Simulation summary

β-PbTeO$_3$ by r2SCAN => max. thickness-shear k² 2.9 %, max. e31,f (clamped film) 0.59 C m⁻², max. energy harvesting FoM 1.4 GPa
amorphous H40Si30N20O10 at 2.102 g/cm³ by r²SCAN+rVV10 (remark: a learned potential made the glass; this method failed its lab check; its conductivities tend to be low) => Allen-Feldman thermal conductivity at 100 K 0.304 W m-1 K-1, Allen-Feldman thermal conductivity at 150 K 0.412 W m-1 K-1, Allen-Feldman thermal conductivity at 200 K 0.490 W m-1 K-1, Allen-Feldman thermal conductivity at 250 K 0.552 W m-1 K-1, Allen-Feldman thermal conductivity at 400 K 0.680 W m-1 K-1, Allen-Feldman thermal conductivity at 500 K 0.731 W m-1 K-1
a-ZrO$_{0.9}$N$_{0.73}$ by r²SCAN+rVV10 (remark: a learned potential made the glass) => Cahill minimum lattice thermal conductivity at 300 K 1.1 W m-1 K-1, Cahill–Pohl κ$_{min}$ in the high-temperature limit 1.3 W m-1 K-1, longitudinal wave velocity 6.21 km s⁻¹, shear sound velocity 3.24 km s⁻¹
AlSbO$_3$ [R-3], T/K = 600 by r²SCAN+rVV10 => median mean free path of heat-carrying phonons 89 nm, median group velocity v$_g$ of the heat carriers 3.3 km s⁻¹, median phonon lifetime (heat-carrying modes) 20 ps
hexagonal SnFe$_3$ by r2SCAN => Fe 3d PDOS at E$_F$ (states/eV/Fe atom) 0.56, Sn 5s PDOS at E$_F$ (states/eV/Sn atom) 0.047, Sn 5p PDOS at E$_F$ (states/eV/Sn atom) 0.36
Ba-Sr-Al compound Ba$_4$SrAl$_6$ [P-6m2] by r2SCAN => mean ε2 over 800–2500 nm (interband only, no Drude term) 27
Al$_4$NAs$_3$ [Amm2] by LDA => density of states within about 0.2 eV of the Fermi energy 0.118 states/eV per atom
barium gadolinium tantalum oxide Ba$_2$GdTaO$_6$ [C2/m] by r2SCAN => electron DOS effective mass 0.95 m_e, conduction band effective density of states N$_c$ at 300 K 2.3e+19 cm⁻³, E(next same-spin CB) − E(lowest CB) 0.02 eV, ΔE from CBM to opposite-spin CBM 0.23 eV, valence-band hole effective mass 1.7 m_e, density-of-states mass m$_d$* for holes 1.9 m_e